DFT results

IrNiSrO$_6$ [P312] was studied in r2SCAN+U, where its maximum local spin magnetic moment μ$_{spin}$ within a sphere equals 1.05 μB.
NbPdBi [I4/mmm] was studied in r²SCAN, where its hyperbolic window width equals 0.00 eV and its average interband ε₂ between 800 and 2500 nm equals 32.